formula & space group & method & volume of the unit cell [Å³] & number of atoms in the cell \\
\hline
Na2InAlSe4 & I-4 & DFT-r2SCAN & 451.4 & 16 \\